C22H20Br2N4O6S2 [P-1] was studied in r²SCAN+rVV10, where its nearest neighbours (H–N) equals 1.02 Å, its nearest neighbours (C–H) equals 1.08 Å, its nearest neighbours (O–N) equals 1.30 Å, its nearest neighbours (C–C) equals 1.37 Å, its nearest neighbours (O–S) equals 1.44 Å and its nearest neighbours (C–Br) equals 1.90 Å.

Rb3CrF6 [Fm-3m] was studied in r²SCAN+U, where its shear modulus equals 9.1 GPa, its Young's modulus equals 25.3 GPa, its Poisson ratio equals 0.39, its density equals 3.80 g/cm³, its hydrostatic bulk modulus equals 39.9 GPa and its universal anisotropy index equals 57.

Within r2SCAN, MoRhIr6 [P-6m2] is found to have a reflectance (450 nm) of 65 %, a reflectance (550 nm) of 65 %, a reflectance (633 nm) of 65 % and a reflectance (650 nm) of 64 %.

Within PBEsol+D3(BJ), AuNCO [Cmcm] (remark: doubtful) is found to have a hole mass (harmonic mean over directions) of 0.487 m_e.

Within r2SCAN, TaAg8Ge7Si8P24 [Cm] is found to have a largest atomic moment of 0.42 μB, a magnetisation of 0.00 T and a lead of parallel spins over the best other order of -5 meV per magnetic atom.

Within r²SCAN+U, Na2PbNiF6 [C2/m] is found to have an electron mass (at 12° from the normal to the bc plane) of 2.1 m_e, an electron mass (along b) of 3.0 m_e and an electron mass (at 12° from c) of 9.5 m_e.

CaY2PtO6 [P21/c] was studied in r2SCAN, where its bulk over shear modulus equals 2.59, its longitudinal sound speed equals 5.84 km/s, its transverse sound speed equals 2.95 km/s, its mean sound speed equals 3.31 km/s, its Debye temperature equals 423 K and its minimum lattice thermal conductivity equals 1.2 W/(m K).

cobalt triantimonide [Im-3] was studied in HSE06, where its theoretical band gap equals 0.76 eV. As measured, it has a band gap of 0.04 eV (skutterudite, p-type, low-temperature quantum oscillations, Shubnikov-de Haas).

Within r2SCAN, Zr2SiAsS2 [P-4m2] is found to have a field gradient Vzz (As) of -14.2 ×10²¹ V/m², a field gradient's asymmetry (As) of 0.00, a quadrupole coupling size (As) of 107 MHz, a highest NQR line (As) of 53.4 MHz, a field gradient Vzz (S) of -2.34 ×10²¹ V/m² and a field gradient's asymmetry (S) of 0.21.

Within r2SCAN, olivine-type Mg2GeS4 is found to have an electron effective mass of 0.63 m_e.

K2Na2Li2Co2O5 [P42/mnm] was studied in r²SCAN+U, where its density equals 2.96 g/cm³ and its energy above competing phases equals 124 meV/atom.

silver sulfide [Cmcm] was studied in r2SCAN, where its shear modulus equals 9.3 GPa, its Young's modulus equals 25.6 GPa, its Poisson ratio equals 0.38, its density equals 6.73 g/cm³, its hydrostatic bulk modulus equals 24.2 GPa and its universal anisotropy index equals 2.4. Measurements on Ag2S (P21/c) find a density of 7.326 g/cm³ (298 K).

KAlSe2 [R-3m] was studied in PET-OMat-S (machine-learned potential), where its shear modulus (Hill average) equals 24.41 GPa, its Young's modulus (Hill average) equals 61.50 GPa, its elastic constant C11 equals 78.92 GPa, its elastic constant C12 equals 31.47 GPa, its elastic constant C13 equals 20.64 GPa and its elastic constant C33 equals 80.92 GPa.

Within PET-OMAD-S (machine-learned potential), AuSn2Sb [R-3m] (+3% biaxial strain in the (0001) plane, other dimensions held) is found to have an energy relative to the unstrained cell of 17.43 meV/atom and a mean in-plane stress, positive in tension of 3.441 GPa.

Within the Bethe-Salpeter equation (on r²SCAN's bands), Sr3N2 [Ia-3] is found to have a binding energy of the lowest singlet exciton by the Bethe-Salpeter equation of 0.112 eV and a separation of the lowest singlet from the first that isn't dark of 112 meV.

Li2Sr3In [P-3m1] was studied in r2SCAN, where its plasma frequency equals 2.05 eV, its rms Fermi velocity equals 2.88 ×10⁵ m/s, its resistivity times mean free path equals 36.6 ×10⁻¹⁶ Ω m², its lowest plasma frequency equals 2.00 eV, its highest plasma frequency equals 2.08 eV and its resistivity times mean free path along best axis equals 35.4 ×10⁻¹⁶ Ω m².

Within r2SCAN, Y3PdN [Cmcm] is found to have a bulk modulus of 93 GPa.

Within r2SCAN, Ca5Ag2Au [I4/mcm] is found to have a resistivity times mean free path along worst axis of 25.6 ×10⁻¹⁶ Ω m².

Within r2SCAN, Ba3In2Ge3 [Cmcm] is found to have a plasma frequency of 1.23 eV, a rms Fermi velocity of 3.21 ×10⁵ m/s, a resistivity times mean free path of 111 ×10⁻¹⁶ Ω m², a lowest plasma frequency of 1.10 eV, a highest plasma frequency of 1.41 eV and a resistivity times mean free path along best axis of 84.0 ×10⁻¹⁶ Ω m².

Within r²SCAN+rVV10 with HSE06 band edges, the Mg_{i} defect in Ba2MgAs2 [Cmc21] (remark: further charges may be stable) is found to have a zero phonon line (hole capture at charge 0) of 1.08 eV, a relaxation energy (hole capture at charge 0) of 0.26 eV, a mean phonon energy (hole capture at charge 0) of 22 meV, a classical barrier to nonradiative capture (hole capture at charge 0) of 0.64 eV, an emission peak if radiative (hole capture at charge 0) of 0.82 eV and an emission width at 300 K (hole capture at charge 0) of 0.28 eV.

The V_{Mn}^{×} defect in SrMn4O8 [C2/m] (Mn-rich chemical potentials, position 4i, (x, y, z) = (0.26, 0, 0.52)) was studied in r²SCAN+U, where its change of net moment equals -7 μB.

Within r2SCAN, the (131) surface of V3N [Cmc21] is found to have a surface energy of 2.43 J/m2.

Within r²SCAN+U, BaNi(CO3)2 [R-3m] is found to have a nearest neighbours (C–O) of 1.28 Å, a nearest neighbours (Ni–O) of 2.05 Å and a nearest neighbours (Ba–O) of 2.92 Å.

Within r2SCAN, potassium hexacyanoplatinate(IV) [P-31m] is found to have a rms displacement at 298 K (N, c) of 0.236 Å and a rms displacement at 298 K (N, perpendicular to c) of 0.223 Å.

Within r²SCAN+rVV10, Cs2RbGe2Br7 [C2/m] is found to have a mean Bader charge (Cs) of 0.86 e, a mean Bader charge (Rb) of 0.89 e, a mean Bader charge (Ge) of 0.98 e and a mean Bader charge (Br) of -0.65 e.

FeAlO3 [C2/m] was studied in r²SCAN+U, where its density equals 4.30 g/cm³ and its energy above competing phases equals 63 meV/atom.

arsenopyrite-type FeAsTe was studied in r²SCAN shifted to the HSE06 gap, where its refractive index at long wavelengths equals 4.17, its electronic permittivity equals 17.4, its refractive index at 589 nm equals 5.06, its birefringence at long wavelengths equals 0.246, its birefringence at 589 nm equals 0.284 and its onset of direct absorption at 1 per μm equals 1.71 eV.

Y2CoAl3 [R-3m] was studied in r2SCAN, where its absorption of a small sphere in water (400 to 700 nm) equals 17 μm²/μm³ and its absorption of a small sphere in water (700 to 1350 nm) equals 5.3 μm²/μm³.

Within PBEsol, Sr2HfGeO6 [I41/amd] is found to have a density of 7.02 g/cm³ and an energy above competing phases of 34 meV/atom.

Zr4AuN3 [P63/mmc] was studied in r2SCAN, where its lattice constant a equals 3.267 Å and its lattice constant c equals 24.67 Å.

Within PBEsol, A15 Ta3Au [Pm-3n] (+1% biaxial strain in (001), no Poisson relaxation) is found to have a lowest optical phonon at the zone centre (negative if imaginary) of 68.97 cm⁻¹.

The Se_{i} defect in Ge2TeSe [Pm] (in the growth regime where the defect forms most readily) was studied in r²SCAN+rVV10 with HSE06 band edges (remark: further charges may be stable), where its formation energy with Fermi level at valence band top (charge 0) equals 1.59 eV and its formation energy with Fermi level at valence band top (charge -2) equals 1.91 eV.